First-principles data

Q: What does r2SCAN meta-GGA give for K3HoSi2O7 (P6_3/mcm) (remark: 4f levels left out)?
A: The energy above the convex hull is 0.0 meV/atom and the volumetric mass density is 3.75 g/cm³.

Q: What does MS-B86bl give for RuB2 (Pmmn)?
A: The DOS near E_F (about ±0.2 eV) is 0.197 states/eV per atom.

Task: estimate the r²SCAN+rVV10 result for Ba2Ni2Zn (R-3m).
Answer: absolute value of eQV_zz/h at the nickel nucleus 19.9 MHz, highest nuclear quadrupole resonance frequency of nickel 9.96 MHz, V_zz(Zn) 8.61 ×10²¹ V/m², EFG asymmetry (Zn) 0.00, absolute value of eQV_zz/h at the zinc nucleus 25.4 MHz and highest nuclear quadrupole resonance frequency of zinc 7.62 MHz

Task: estimate the r2SCAN meta-GGA result for Ba4Bi3O10 (I4/mmm).
Answer: plasma frequency 3.00 eV, root mean square (RMS) electron velocity on the Fermi surface 6.26 ×10⁵ m/s, figure of merit ρ_0λ 37.6 ×10⁻¹⁶ Ω m², lowest plasma frequency ω_p 0.11 eV, largest principal value of ω_p 3.67 eV and figure of merit ρλ along the optimal transport axis 25.1 ×10⁻¹⁶ Ω m²

Q: What does GGA-PBEsol give for Mg2ZrS4 (C2/m) (remark: doubtful)?
A: The electron band mass is 0.68 m_e.

Q: What does r2SCAN meta-GGA give for LaPd2In5 (Immm)?
A: The width of the photon-energy range with hyperbolic dispersion is 0.00 eV and the average interband ε₂ between 800 and 2500 nm is 36.

Task: estimate the r2SCAN meta-GGA result for Hf2Zr2N3 (C2/m).
Answer: mean Bader effective charge Q_B of Hf 1.31 e, mean Bader effective charge Q_B of Zr 1.68 e and mean Bader effective charge Q_B of N -2.00 e

Task: estimate the the Boltzmann equation for a metal (r²SCAN, scaled by Ziman's formula, with PBEsol's spin-orbit correction) result for ZrTiIr (Imma).
Answer: phonon-limited resistivity at 77 K from the Ziman formula (r2SCAN, including any spin-orbit correction) 6.03 uOhm cm

Task: estimate the r²SCAN+rVV10 result for Ca3TeS2 (P-3m1).
Answer: second-order elastic constant C11 101 GPa, second-order elastic constant C12 27.5 GPa, second-order elastic constant C13 34.7 GPa, second-order elastic constant C33 94.0 GPa, second-order elastic constant C44 44.8 GPa and second-order elastic constant C14 8.9 GPa

Task: estimate the GGA-PBEsol result for In3AlN2Sb2 (Cm).
Answer: ΔH_f 0.02 eV per atom

Q: What does r2SCAN meta-GGA give for FeOsO4 (P-42_1m)?
A: The site magnetic moment (max.) is 3.72 μB, the magnetization is 0.00 T and the energy gain of the FM state over the most stable alternative spin configuration is -83 meV per magnetic atom.

Q: What does r2SCAN meta-GGA give for Ca2Cu2Sn3 (Cmcm)?
A: The calculated bandgap is 0.00 eV.